Calculated properties

According to HSE06, Cs7Au5O2 (Immm) has a calculated smallest direct gap of 1.87 eV, a calculated E_g^SOC of 1.71 eV and a calculated min. direct gap (incl. SOC) of 1.77 eV.

According to r2SCAN + SOC, orthorhombic rubidium potassium lithium hydride (RbK2LiH4) (Cmcm) has a valence-band spin-splitting energy of 0.00 meV, an α (VB spin splitting) of 0.00 eV Å, a conduction-band spin splitting Δ_c of 0.00 meV and a linear spin-splitting coefficient of the conduction band of 0.00 eV Å.

At the r²SCAN level, La3Ru3Zn8 (Immm) shows a mean atoms-in-molecules (AIM) charge on La of 1.38 e, a mean atoms-in-molecules (AIM) charge on Ru of -0.82 e and a mean atoms-in-molecules (AIM) charge on Zn of -0.21 e.

At the r²SCAN level, tetragonal Ti-Ta-Fe compound TiTa2Fe3 (P4/mmm) shows a magnetic moment of 0.34 μB per atom.

When GaAs0.5Sb0.5 (alloy, F-43m) is measured, the band gap is 0.81 eV. At the r²SCAN level, tetragonal Ga2SbAs (I-42d) shows a band gap energy E_g (r2SCAN+rVV10, 300 K) of 0.56 eV.

At the r²SCAN level, rhombohedral Y-Fe-Ru compound Y2FeRu3 (R-3m) shows a rigidity modulus of 38.5 GPa, a tensile modulus of 107 GPa, a transverse contraction ratio of 0.38, a density ρ of 8.53 g/cm3, a B of 152 GPa and a universal elastic anisotropy index of 0.49.

According to RPBE, mullite-type BiMn2O5 (remark: in its own antiferromagnetic order) has a magnetic moment of 0.00 μB per atom.

At the HSE06+D3 level, triclinic C16H8N2 (P-1) (at 4 GPa) shows a conduction-band effective mass of 1.38 mₑ.

At the r²SCAN level, tetragonal Mn-Pd-Zn compound MnPd3Zn4 (P4/mmm) shows a relative change in magnetic moment per unit volumetric strain, (dM/M)/(dV/V) of 0.62 and a B of 133 GPa.

According to r2SCAN+rVV10, monoclinic silver zinc cobalt sulfide (Ag2ZnCoS3) (Pm) has a density ρ of 5.81 g/cm3, a ΔE vs. competing phases of 78 meV per atom, a cohesive energy (E_coh) of 3.61 eV/atom and a N(E_F) of 0.10 per eV per atom.

At the r²SCAN level, cubic cobalt ruthenium gallium silicide (CoRuGaSi) (F-43m) shows an ε_2 at 3 eV excluding the intraband (Drude) term of 12 and an ε_2 at 5 eV excluding the intraband (Drude) term of 6.2.

At the PBEsol on HSE06 bands + SOC level, p-type transport in zinc-blende GaN (F-43m) shows a DOS effective mass including valley degeneracy at 300 K of 2.4 mₑ, an effective density of states N_eff at 300 K of 9.6 ×10¹⁹ per cm³, a modelled thermopower at 300 K for a carrier density of 1 × 10¹⁸ cm⁻³ of 580 uV/K, a modelled peak thermoelectric power factor at 300 K of 55 μW/(cm K²), a clamped-ion dielectric permittivity ε(∞) of 5.20 and a low-frequency dielectric constant ε(0) of 9.8.